With PBEsol+DMFT, we obtain for WV (Pm-3m, no. 221) a γ of 4.664 mJ/(mol K²).
Calculations on a (100) thin film of CaFeC (~12 Å thick, indexed on the ordered crystal's axes, outermost Ca replaced by Y) with PBEsol+DMFT yield a γ of 7.479 mJ/(mol K²).
Calculations on MoSbBi (I4/mmm) with PBEsol+DMFT yield a γ of 3.978 mJ/(mol K²).
With PBEsol+DMFT, we obtain for Hf3TiBi2As2 (P-3m1) (P-3m1 order with 0% unlike pairs) a γ of 5.480 mJ/(mol K²).
Calculations on La2CoGa (R3m, no. 160) with PBEsol+DMFT yield a γ of 9.212 mJ/(mol K²).
Calculations on SrRuAl2 (Cmcm, no. 63) (using the SrNiAl2 cell parameters) with PBEsol+DMFT yield a γ of 6.136 mJ/(mol K²).
With PBEsol+DMFT, we obtain for VFe3 (I4/mmm, no. 139) a γ of 71.08 mJ/(mol K²).
Calculations on Y3Ru2In (P4/mmm, no. 123) with PBEsol+DMFT yield a γ of 8.088 mJ/(mol K²).